r2SCAN+rVV10 predicts that orthorhombic Sr₂ZnAs₂ in Cmc2₁ has a stiffness coefficient c44 of 25.1 GPa, a stiffness coefficient c55 of 38.3 GPa and a stiffness coefficient c66 of 38.9 GPa. r2SCAN+U gives MgCr3O9 in Cc a stiffness coefficient c46 of 3.3 GPa. r²SCAN gives monoclinic Y₂Mn₂B₂C in C2/m a stiffness coefficient c11 of 266 GPa, a stiffness coefficient c12 of 57.6 GPa, a stiffness coefficient c13 of 58.5 GPa, a stiffness coefficient c22 of 232 GPa, a stiffness coefficient c23 of 85.3 GPa and a stiffness coefficient c33 of 232 GPa. r²SCAN gives monoclinic Cs₄UO₂(CO₃)₃ in C2/c a stiffness coefficient c11 of 36.4 GPa, a stiffness coefficient c12 of 21.5 GPa, a stiffness coefficient c13 of 19.2 GPa, a stiffness coefficient c22 of 44.2 GPa, a stiffness coefficient c23 of 17.5 GPa and a stiffness coefficient c33 of 38.3 GPa. r²SCAN gives BaNiIn4 in Cmcm a stiffness coefficient c44 of 30.7 GPa, a stiffness coefficient c55 of 41.5 GPa and a stiffness coefficient c66 of 34.8 GPa. r²SCAN gives La2CuSi3 in Fmmm a stiffness coefficient c11 of 202 GPa, a stiffness coefficient c12 of 53.7 GPa, a stiffness coefficient c13 of 46.9 GPa, a stiffness coefficient c22 of 143 GPa, a stiffness coefficient c23 of 51.3 GPa and a stiffness coefficient c33 of 205 GPa. r²SCAN gives tetragonal ScHf₂Ru₃ in P4/mmm a stiffness coefficient c11 of 373 GPa, a stiffness coefficient c12 of 106 GPa, a stiffness coefficient c13 of 98.0 GPa, a stiffness coefficient c33 of 360 GPa, a stiffness coefficient c44 of 75.8 GPa and a stiffness coefficient c66 of 77.9 GPa. r2SCAN+U gives monoclinic MgCrF₅ in C2/c (remark: elastically unstable) a stiffness coefficient c44 of -8.6 GPa, a stiffness coefficient c55 of 72.8 GPa, a stiffness coefficient c66 of 14.1 GPa, a stiffness coefficient c15 of 61.8 GPa, a stiffness coefficient c25 of -18.7 GPa and a stiffness coefficient c35 of -14.7 GPa. r²SCAN gives triclinic MgAl₅ in P1 a stiffness coefficient c45 of -0.2 GPa, a stiffness coefficient c46 of 1.0 GPa and a stiffness coefficient c56 of 7.2 GPa. r²SCAN predicts that orthorhombic SrCu₂GeS₄ in Pmn2₁ (remark: elastically unstable) has a stiffness coefficient c11 of 107 GPa, a stiffness coefficient c12 of 44.8 GPa, a stiffness coefficient c13 of 49.1 GPa, a stiffness coefficient c22 of 76.8 GPa, a stiffness coefficient c23 of 37.3 GPa and a stiffness coefficient c33 of 104 GPa. r²SCAN gives La2AgSn in P21/m a stiffness coefficient c44 of 37.1 GPa, a stiffness coefficient c55 of 18.2 GPa, a stiffness coefficient c66 of 27.7 GPa, a stiffness coefficient c15 of 3.7 GPa, a stiffness coefficient c25 of -1.5 GPa and a stiffness coefficient c35 of -1.1 GPa. r²SCAN predicts that tetragonal CaCu₂GeSi in I4mm has a stiffness coefficient c11 of 179 GPa, a stiffness coefficient c12 of 28.0 GPa, a stiffness coefficient c13 of 66.2 GPa, a stiffness coefficient c33 of 172 GPa, a stiffness coefficient c44 of 56.2 GPa and a stiffness coefficient c66 of 39.9 GPa. r²SCAN gives orthorhombic CaYCu₄ in Imm2 a stiffness coefficient c44 of 25.3 GPa, a stiffness coefficient c55 of 38.2 GPa and a stiffness coefficient c66 of 19.6 GPa. r2SCAN+rVV10 predicts that triclinic C₁₈H₁₈Eu₂N₂O₂₂ in P1̄ has a stiffness coefficient c24 of -11.8 GPa, a stiffness coefficient c25 of -0.8 GPa, a stiffness coefficient c26 of 0.6 GPa, a stiffness coefficient c34 of -13.8 GPa, a stiffness coefficient c35 of -20.3 GPa and a stiffness coefficient c36 of 2.9 GPa. r2SCAN+rVV10 gives monoclinic AgAl₅Te₈ in C2 a stiffness coefficient c11 of 63.2 GPa, a stiffness coefficient c12 of 28.4 GPa, a stiffness coefficient c13 of 12.6 GPa, a stiffness coefficient c22 of 52.8 GPa, a stiffness coefficient c23 of 28.6 GPa and a stiffness coefficient c33 of 63.0 GPa. r²SCAN gives monoclinic Ca₃Ge₂As₄ in P2₁/c a stiffness coefficient c44 of 43.6 GPa, a stiffness coefficient c55 of 43.1 GPa, a stiffness coefficient c66 of 35.0 GPa, a stiffness coefficient c15 of -9.7 GPa, a stiffness coefficient c25 of 7.9 GPa and a stiffness coefficient c35 of -0.5 GPa.